Calculated properties

When Ru3Rh in P63/mmc, #194 is calculated with r2SCAN+SOC, the unit cell volume (8 atoms) is 108.3 Å³ and the volume per atom is 13.53 Å³.

We ran DFT (PBEsol) on Al4RuCo5WTi in Pmmm, #47 and found that its unit cell volume (Z = 1) is 147.6 Å³.

We ran DFT (r2SCAN) on rhenium(V) oxide in Cmmm, #65 and found that its unit cell volume (14 atoms) is 179.2 Å³.

We ran DFT (PBEsol) on PbZrSr2O6 in P4mm, #99 and found that its unit cell volume (10 atoms) is 147.9 Å³.

When KScBr4 in Cmc21 is calculated with DFT (r2SCAN), the unit cell volume is 797.8 Å³, the number of atoms in the cell is 24 and the volume per atom is 33.24 Å³.

When Sn4Ag2Pt in C2/m, #12 is calculated with r2SCAN+SOC, the unit cell volume is 315.3 Å³, the number of atoms in the cell is 14 and the volume per atom is 22.52 Å³.

We ran DFT (r2SCAN) on Ni7Ge3 in C2/m, #12 and found that its unit cell volume (20 atoms) is 226.4 Å³ and its volume per atom is 11.32 Å³.

When C8H14N4O in P-1 is calculated with r2SCAN+rVV10, the unit cell volume (54 atoms) is 450.4 Å³ and the volume per atom is 8.340 Å³.

When RaSr4Se5 in C2/m is calculated with r2SCAN+rVV10, the unit cell volume is 643.4 Å³, the number of formula units Z is 2 and the volume per atom is 32.17 Å³.

We ran DFT (PBEsol) on Hg2SSe in Pmmn, #59 and found that its unit cell volume is 173.4 Å³ and its number of formula units Z is 2.

When PbGe5C2 in P3m1, #156 is calculated with DFT (LDA), the unit cell volume (Z = 1) is 156.7 Å³ and the volume per atom is 19.59 Å³.

When GaMnGe in P4/nmm, #129 is calculated with rSCAN (remark: doubtful), the unit cell volume (6 atoms) is 90.58 Å³.